First-principles data

CaScRuH6 [F-43m, #216] by DFT-r2SCAN => conventional cell volume (Z = 4) 334.1 Å³
Ba2MgSe2Cl2 [I4/mmm] by PET-OMAD-S (machine-learned potential) => conventional cell volume 415.8 Å³, number of atoms in the cell 14
La2PtO4 [I4/mmm] by DFT-PBE => conventional cell volume (14 atoms) 216.3 Å³, volume per atom 15.45 Å³
TaMoSe4 [C2/m] by rev-vdW-DF2 => conventional cell volume 508.7 Å³, number of formula units Z 4
Be2GaTi3 [P-3m1, #164] by PET-MAD-S 1.6 (machine-learned potential) => conventional cell volume 81.65 Å³, number of formula units Z 1, volume per atom 13.61 Å³
T-La2CuO4 [I4/mmm, #139] by PET-MAD-S 1.6 (machine-learned potential) => conventional cell volume (14 atoms) 186.6 Å³, volume per atom 13.33 Å³
WRu5Al4 [P4/mmm, #123] by DFT-r2SCAN => conventional cell volume 136.0 Å³, number of atoms in the cell 10
RuOs3GeSn3 [P1, #1] by MACE-MPA-0 (machine-learned potential) => conventional cell volume (Z = 1) 134.0 Å³
NaLi2Se9 [Imm2, #44] by HSEsol => conventional cell volume (24 atoms) 544.2 Å³
CsSbSe3 [Immm] by r²SCAN+rVV10 => conventional cell volume 700.2 Å³, number of atoms in the cell 20, volume per atom 35.01 Å³
Ga2AlNAs2 [I-4m2] by DFT-PBEsol => conventional cell volume 220.8 Å³, number of formula units Z 2
ZrVWC2 [R3m, #160] by DFT-PBEsol => conventional cell volume (hexagonal axes, Z = 3) 180.0 Å³, volume per atom 12.00 Å³
TiZnAl [P63/mmc, #194] by DFT-PBEsol => conventional cell volume 90.54 Å³, number of atoms in the cell 6
Ta5Te2 [I4/mmm, #139] by r²SCAN+D3(BJ) => conventional cell volume (14 atoms) 292.6 Å³
(CO2)(Cl2) [C2/m, #12] by r²SCAN+D4 => conventional cell volume (10 atoms) 203.8 Å³
rock-salt ZnTe by DFT-PBEsol => conventional cell volume 180.3 Å³, number of atoms in the cell 8
Nb3CrRu4 [Im-3m] by PET-OMat-S (machine-learned potential) => conventional cell volume 248.7 Å³, number of formula units Z 2
Sr4HfZrO8 [P2/m, #10] by DFT-PBE => conventional cell volume 213.3 Å³, number of formula units Z 1
Cs2Ga3(As3O10)(AsO4)2 [C2/c] by DFT-r2SCAN => conventional cell volume (112 atoms) 1728 Å³
IrSnGe3 [P3121, #152] by DFT-r2SCAN => conventional cell volume 281.4 Å³, number of atoms in the cell 15
Lu5Re2O12 [C2/m, #12] by DFT-r2SCAN => conventional cell volume 474.2 Å³, number of atoms in the cell 38
Ru3Ge2 [P-3m1, #164] by DFT-r2SCAN => conventional cell volume (Z = 1) 75.10 Å³
BaMgPd2Ag2 [P-3m1, #164] by AM05 => conventional cell volume 133.6 Å³, number of atoms in the cell 6
Ga4CN2O [I-42m, #121] by BLYP => conventional cell volume (Z = 2) 202.8 Å³, volume per atom 12.67 Å³